Computed values

PET-OMat-S (machine-learned potential) gives AuCu2Zn (P4/mmm, no. 123) a K_0 of 127 GPa.
DFT-r2SCAN gives Sr2PdGa4Ge3 (P-4m2, no. 115) a CIELAB lightness of 81, a CIELAB red-green coordinate a* of 1, a CIELAB b* of 3 and a C* of 3.
r2SCAN+rVV10 predicts that Ba2Ca2BiSbN (I4mm, no. 107) has a K_0 of 41 GPa.
DFT-r2SCAN predicts that SrAl4S7 (Pmn2_1, no. 31) has an α_e of 2.81, a polaron binding energy for electrons of 75 meV, an electron polaron mass of 1.3 m₀ and an averaged LO-phonon energy E_LO of 25 meV.
SevenNet-0 (machine-learned potential) predicts that Ca4TeSF4 (C2/m, no. 12) has an E_f of -3.02 eV per atom.
DFT-HSE06 gives Se on the Cd site (Se_Cd) in MgCdSe2 (R3m, no. 160) a (+/2+) charge transition level above the VBM of 0.28 eV, a (+/2+) charge transition level below the CBM of 2.03 eV, a (0/+) charge transition level above the VBM of 0.58 eV, a (0/+) charge transition level below the CBM of 1.73 eV, a (2-/0) charge transition level above the VBM of 1.83 eV and a (2-/0) charge transition level below the CBM of 0.47 eV.
r2SCAN+rVV10 gives AgAlGeTe4 (I-4, no. 82) a K_0 of 34 GPa.
DFT (LDA) predicts that rock-salt LiF has a top Γ-point phonon frequency ν_max with the long-range dipole-dipole (LO-TO) correction of 668 cm⁻¹ and a ν_LO(Γ) of 668 cm⁻¹. Measurements on it find a zone-centre LO phonon of 662 cm⁻¹ (cubic).
DFT-r2SCAN predicts that YPt3Sn (I4mm, no. 107) has a ρλ product along the least favorable axis of 17.8 ×10⁻¹⁶ Ω m².
DFT-r2SCAN predicts that CuPN2 (I-42d) has a m_e* (DOS) of 0.42 m₀, a conduction band effective density of states N_c at 300 K of 6.9e+18 per cm³, an energy separation to the next conduction band of 0.25 eV, a hole effective mass of 3.7 m₀, a density-of-states mass m_d* for holes of 7.8 m₀ and an effective density of states in the valence band at 300 K of 5.5e+20 per cm³.
DFT-PBEsol gives Sr3Al2O6 (I4/mmm, no. 139) (+2.4% biaxial strain in the (100) plane, other dimensions held) an electron effective mass m* of 0.50 m₀.
DFT-r2SCAN gives La3Ru2In3 (C2/m) an elastic tensor component C11 of 95.6 GPa, an elastic tensor component C12 of 61.1 GPa, an elastic tensor component C13 of 30.5 GPa, an elastic tensor component C22 of 118 GPa, an elastic tensor component C23 of 41.9 GPa and an elastic tensor component C33 of 132 GPa.
HSE06+D3 gives C18Cl12 (C2/c) a mean atomic volume of 19.8 Å3/atom.
DFT-HSE06 gives a Sr-on-La substitution neighboring a Si-on-La substitution (Sr_La–Si_La) in hexagonal La2O3 a metastable (2-/-) charge transition level above the VBM of 3.71 eV and a metastable (2-/-) charge transition level below the CBM of 1.60 eV.
r2SCAN+rVV10 gives LiZnPSe4 (I-4) a shear modulus of 13.8 GPa, a Young's modulus (Y) of 35.8 GPa, a negative ratio of transverse to axial strain of 0.30, a mass per unit volume of 4.09 g/cm³, a bulk modulus B of 29.6 GPa and a universal anisotropy of 1.4.
DFT-r2SCAN gives V4AlC3 MAX phase (remark: metallic, and in good metals electrons carry most of the heat) a Wiedemann–Franz electronic thermal conductivity at 300 K of 20 W m-1 K-1, a ratio of bulk to shear moduli (K/G) of 1.30, a longitudinal wave velocity of 9.39 km/s, a v_t of 5.78 km/s, a Debye velocity of 6.38 km/s, a Debye temperature (Θ_D) of 870 K and a κ_min of 2.4 W m-1 K-1.
DFT-r2SCAN gives Sc7Au2Se2 (Imm2, no. 44) a mean atomic volume of 21.3 Å3/atom.
r2SCAN+rVV10 gives hexagonal Ta2AlC(0001)/hexagonal AlN(11-20), fit 3 (remark: this method failed a lab check: work of separation) an ideal work of separation of 2.79 J m-2.
r2SCAN+rVV10 with HSE06 band edges gives a Ta-on-Mo substitution (Ta_Mo) in MoO3-II (remark: further charges may be stable) an unpaired electron number in the q = +2 state of 1, an unpaired electron number in the q = 0 state of 1 and an unpaired electron number in the q = -1 state of 0.00.
r2SCAN + SOC gives 2H-AgGaO2 (remark: The undoped crystal's own electrons and holes change the coefficient by 10 μV/K or more up to 10¹⁸ per cm³ at 900 K, and the second set's often at heavier doping and lower temperature too. Those values hang on the gap, and on giving electrons and holes the same relaxation time. r2SCAN usually makes a gap too narrow. HSE06 gives these bands a gap of 2.05 eV) a thermopower S (undoped, T = 900 K) of -345 μV K⁻¹.
DFT-r2SCAN gives Nb3MoMn2 (P4/mmm, no. 123) a real part ε_1 of the complex permittivity for 633 nm light of -2.6 and an imaginary part of the dielectric function at 633 nm of 28.
the study of adsorption in BEEF-vdW (on RPBE's structures) gives Ta3Ru5B2(100) (P4/mbm, no. 127) a standard deviation of the hydrogen adsorption energy over the BEEF-vdW ensemble of 0.05 eV.
rMS-RPBEl predicts that Ni2AlSi2 (P-3m1, no. 164) has a mean atomic volume of 12.7 Å3/atom.
r2SCAN + SOC predicts that mobile electrons in pyrite-type RuTe2 (remark: The undoped crystal's own electrons and holes change the coefficient by 10 μV/K or more up to 10¹⁸ per cm³ at 300 K, up to 10¹⁹ at 600 K and up to 10¹⁹ at 900 K, and the second set's often at heavier doping and lower temperature too. Those values hang on the gap, and on giving electrons and holes the same relaxation time. r2SCAN usually makes a gap too narrow. HSE06 gives these bands a gap of 0.72 eV) has a maximum power factor divided by relaxation time at 300 K of 2.1 ×10¹⁰ W/(m K² s), a maximum power factor divided by relaxation time at 600 K of 5.5 ×10¹⁰ W/(m K² s) and a maximum power factor divided by relaxation time at 900 K of 9.1 ×10¹⁰ W/(m K² s).